cadmium molybdenum nitride (CdMoN₂) (#194) by r2SCAN meta-GGA => volume of the conventional unit cell (Z = 2) 90.02 Å³, volume per atom 11.25 Å³